compound	symmetry	case	functional	result
MnNa6O4	P63mc	-	r2SCAN+U	incompressibility 58 GPa
SnNbK2O6	Fm-3m	vanadium replacing Nb, 1 in every 4 substituted	DFT-r2SCAN	substitution energy 2.16 eV
BiPd14Mn	P4/mmm	-	DFT-r2SCAN	resistivity–mean free path product along the worst axis 13.4 ×10⁻¹⁶ Ω m²; spin polarization of the current 3 %
Ga3Pt4Ca2Sb	P-4m2	121Sb Mössbauer effect	DFT-r2SCAN	isomer shift (IS) at the Sb site relative to InSb 1.63 mm/s; antimony nuclear quadrupole coupling e²Qq 4.58 mm/s; Sb-site Vzz -10.4 ×10²¹ V/m²; EFG asymmetry parameter η at the Sb site 0.00
ordered LiBaSb0.5As0.5	P-6m2	Sb(As), optimal growth conditions for forming the defect	r2SCAN+rVV10 with HSE06 band edges	defect formation energy of the 0 charge state for EF at the valence band edge 0.22 eV; defect formation energy of the -1 charge state for EF at the valence band edge 1.85 eV; defect formation energy of the -2 charge state for EF at the valence band edge 3.62 eV
CrTeSe4	P2/m	-	r2SCAN+rVV10	Cr–Se nearest-neighbor distance 2.52 angstrom; Te–Se nearest-neighbor distance 2.72 angstrom
CaH2	Fm-3m	-	DFT-r2SCAN	net magnetization 0.00 μB per atom
PtPd4Sr2Sb3	P-4m2	-	DFT-r2SCAN	calculated density 8.65 g/cm³
PtBaLi2Cl8	P-1	-	r2SCAN+rVV10	hull distance 75 meV/atom; E_coh 3.55 eV/atom; calculated density 3.65 g/cm³; energy of formation including the spin-orbit interaction -1.712 eV/atom
Mg3CaGeN4	Cm	C(N), 2a site (0.14, 0, 0.54), in equilibrium with the host's decomposition products	r2SCAN with HSE06 band edges	formation energy ΔEf with the Fermi level at the center of the bandgap 4.22 eV
PdCs2F6	P-3m1	P = 5 GPa	DFT-PBEsol	lowest zone-centre optic mode frequency (negative when imaginary) 77.15 1/cm; average ε∞ 3.023; long-wavelength refractive index n∞ averaged over polarisation directions 1.739; double refraction (ne − no) -0.029
CdBaSbF (101) surface	P4/nmm	Sb-terminated, with CdF beneath	r2SCAN+rVV10	perpendicular relaxation of the outermost antimony atoms away from the slab's central plane 0.08 angstrom
PbSiO4	P2221	-	MS1	ΔHf -1.66 eV/atom
ordered MgSiP0.5Sb1.5	C2	-	LAK	orientationally averaged effective hole mass (harmonic average) 0.265 m_e
Cu2SnO3	Imm2	-	DFT-r2SCAN	occupation n_3d per Cu atom 9.7; occupied Cu 3d band center relative to the Fermi level -1.55 eV; occupation n_5s per Sn atom 0.8; occupied Sn 5s band center relative to the Fermi level -8.17 eV; occupation n_5p per Sn atom 1.0; occupied Sn 5p band center relative to the Fermi level -6.28 eV
Al2GdCeO6	Imm2	-	r2SCAN+U	net magnetization 0.60 μB per atom